Calculations on the thallium copper gold selenide Tl2CuAuSe4 in #82 with r²SCAN+rVV10 yield a ρλ product along the least favorable axis of 915 ×10⁻¹⁶ Ω m².
In the lab, LiF (Fm-3m) shows a static permittivity of 8.9 (cubic). With B3LYP, we obtain for griceite (LiF) a static k value of 11.
With PBEsol, we obtain for Ni2SnIn intermetallic in #123 a min. optical phonon freq. at Γ (imag. as negative) of 38.69 cm-1.
Calculations on Ca8Au3As2 in Cmmm with r2SCAN yield a Fermi-level density of states of 0.48 per eV per atom.
Calculations on a sheet of FeMoO4Cl in #129 (2-layer slab) with r²SCAN+rVV10 (remark: not the ground state) yield a largest atomic spin magnetic moment of 4.042 Bohr magnetons.
Calculations on ThNi2Sn2 intermetallic in #129 with r2SCAN yield an EFG Vzz (Th) of 10.4 ×10²¹ V/m², a thorium electric field gradient (EFG) asymmetry parameter of 0.00, a magnitude of CQ(Th) of 783 MHz and a highest Th NQR frequency of 235 MHz.
Calculations on wurtz-kesterite Cu2ZnSiS4 with r2SCAN yield a largest electro-optic tensor element rij of 1.76 pm/V, a largest EO figure of merit n³r of 31.8 pm/V and a highest n³r normalized by the relative permittivity in the field direction of 3.55 pm/V.
Calculations on the strontium zinc gallium sulfide Sr5ZnGa6S15 in #40 with r2SCAN yield a sulfur 3p band centre (filled states only, valence band top at zero) of -1.88 eV.
With r2SCAN, we obtain for Ru5Rh intermetallic in #38 a smallest ruthenium–ruthenium separation d_min of 2.63 Å and a NN Ru–Rh separation of 2.65 Å.
With r2SCAN, we obtain for the scandium sulfide Sc2S3 in #70 a modulus of rigidity (G) of 42 GPa and a tensile modulus of 102 GPa.
Calculations on BaSc4Ru3Ge in P4/nmm with r2SCAN yield a D_calc of 6.25 g/cc, an energy of cohesion of 5.21 eV/atom and a DOS at EF of 0.62 per eV per atom.
With BEEF-vdW, we obtain for the uranium cobalt phosphide UCoP2 in #129 a mean density of states in a window of roughly ±0.2 eV centred on EF of 1.279 states/eV per atom, a spin polarization near the Fermi level of 48.80 % and a largest atomic spin magnetic moment of 1.609 Bohr magnetons.
With r2SCAN, we obtain for Hf4AlC2O in #187 an unscreened Drude plasma frequency ħω_p of 3.02 eV, a minimum Drude plasma frequency over polarization directions of 2.07 eV, an energy of the lowest plasmon mode of 17.67 eV, a solar energy absorption of an opaque layer of 48 %, a luminous transmittance of a 10 nm thick film of 27 % and an energy width ΔE of the hyperbolic window of 0.00 eV.
With r2SCAN, we obtain for the Y–Sr complex (Y_Hf–Sr_Hf) in hafnium zirconium oxide HfZrO4 in #7 (ordered mixed crystal) (remark: the host may rearrange around Sr_Hf(+1)) a binding energy of the complex (Sr_Hf[+] + Y_Hf[-] → (Sr_Hf–Y_Hf)[0], > 0 is attractive) of 0.34 eV.
With r²SCAN with spin–orbit coupling, we obtain for holes in Al2AsP in I-42d a maximum power factor divided by relaxation time at 300 K of 15 ×10¹⁰ W/(m K² s), a maximum power factor divided by relaxation time at 600 K of 50 ×10¹⁰ W/(m K² s) and a maximum power factor divided by relaxation time at 900 K of 90 ×10¹⁰ W/(m K² s).
With r²SCAN+rVV10, we obtain for the thallium lanthanum fluoride Tl4LaF7 in #12 a monolayer ionization potential of 5.95 eV, an E_vac − E_CBM (monolayer) of 1.78 eV, a geometric thickness of one layer (without vdW radii) of 5.92 Å, an interlayer d-spacing of the bulk of 6.22 Å and a minimum interlayer atom–atom distance of 2.86 Å.